Computed values

formula & space group & case & functional & result & experimental value \\
\hline
TiPdAs & Pnma, no. 62 & - & GGA-PBE & mass per unit volume 8.01 g/cm³; energy above the convex hull of competing phases 20 meV atom⁻¹; cohesion energy 4.71 eV atom⁻¹; Fermi-level density of states 0.91 per eV per atom & - \\
NiAl(100) slab & C2/m, no. 12 & slab thickness = 5.3 Å & SevenNet-0 (machine-learned potential) & surface energy σ 1.9 J/m² & - \\
In2PSb & R3m, no. 160 & cell parameters taken from In2PAs & GGA-PBEsol & mean NN distance 2.531 Å; average nearest-neighbor distance at the 4-coordinate Sb site 2.679 Å & - \\
LiRh6GaH & F-43m, no. 216 & - & r²SCAN & ΔHf -0.2 eV atom⁻¹ & - \\
VZrC2 & P-6m2, no. 187 & cell parameters taken from VTaC2 & GGA-PBE & calculated E_gap 0.0 eV & - \\
anatase TiO2 & - & under 4.5 GPa pressure & Buckingham (force field) & lowest optical phonon frequency at Γ (imaginary shown as negative) 228.0 cm⁻¹ & - \\
CdZnTe2 & P3m1, no. 156 & cell parameters taken from HgZnTe2 & r2SCANh & calculated E_gap 1.8 eV & - \\
MgH2 & P6_3/mmc, no. 194 & - & r²SCAN & mass per unit volume 1.64 g/cm³; energy above the convex hull of competing phases 245 meV atom⁻¹; cohesion energy 2.15 eV atom⁻¹ & MgH2 (P42/mnm): density = 1.45 g/cm³, cohesive energy = 2.27 eV per atom \\
Li5MnN4 & Pmmn, no. 59 & compare: mixture & DFT-LDA & volume in the local-density approximation 9.29 Å³/atom; E_form calculated within the LDA -0.754 eV atom⁻¹ & - \\
SrPd5 & P6/mmm, no. 191 & - & GGA-PBEsol & mass per unit volume 9.49 g/cm³; Fermi-level density of states 0.88 per eV per atom & density = 9.266 g/cm³ (Cu5Ca type) \\
Cs2PbAs2 & Ibam & - & r2SCAN+rVV10 & mean atomic volume 41 Å³/atom & - \\
CsRb2BN2 & Cmcm, no. 63 & - & r2SCAN+rVV10 & ΔHf -0.6 eV atom⁻¹ & - \\
Na4Cu5O10 & C2/m, no. 12 & - & r²SCAN & magnetic moment per atom 0.1 μB per atom & - \\
WGeSi & I4mm & (100) surface, 6.5 Å film & GGA-PBEsol & surface energy σ 2.6 J/m² & - \\
epsilon-TaN & P-62m, no. 189 & [11-20], [1-100] shear strain component = +4.5% & PW91 & calculated E_gap 0.0 eV & unstrained TaN (ε, hexagonal, P-62m): band gap = 0 eV (a metal, no gap) \\
BaMn2Cu2As3 & P-4m2, no. 115 & - & r²SCAN & largest local moment 3.85 μ_B; saturation magnetic polarisation Js 0.00 T; absolute value of the spin polarization at EF 0.0 %; energy gain of the FM state over the most stable alternative spin configuration -51 meV per magnetic atom & - \\